* 2D heterostructure GaSe/Bi2Te3: r2SCAN+rVV10 binding energy Eb 12.68 meV/Å^2, d_int 3.602 angstrom
* orthorhombic Cu5NiAl6 (Cmmm): DFT-r2SCAN formation energy -0.29 eV atom⁻¹
* CaMg2BiP (P3m1): r2SCAN+rVV10 and r2SCAN maximum e33 over all directions 0.16 C m⁻², max. longitudinal piezo coefficient d 2.2 pC/N, maximum shear piezoelectric coefficient d 4.0 pC/N, magnitude of the hydrostatic piezoelectric coefficient dh 0.7 pC/N, maximum longitudinal piezoelectric voltage coefficient g33* 16.2 mV m/N, square of the maximum thickness-mode electromechanical coupling factor 0.2 %
* monoclinic V3W2 (C2/m): DFT-PBEsol Debye temperature from elastic wave velocities 331.8 K
* Y3Al5O12 (Ia-3d), Ti migration by the interstitial mechanism, garnet, charge +4: DFT-HSE06 (remark: In r2SCAN a form with the displaced host atom further from the guest, or the host further rearranged, lies up to 0.2 eV below the lowest compact form) migration barrier in all three dimensions 1.53 eV
* PbCl2-type ThS2, p-type carriers: HSE06 + spin-orbit coupling maximum power factor per unit relaxation time (PF/τ) for Seebeck magnitudes ≥ 100 μV/K at 300 K 9.7 ×10¹⁰ W/(m K² s)
* RbNdTe2 (R-3m): r2SCAN and r2SCAN+rVV10 ε(0) 12.5
* tetragonal SrLa2S2F4 (I4/mmm): SevenNet-0+D3(BJ) (machine-learned potential) lowest zone-center optical phonon frequency (negative if imaginary) 66.12 1/cm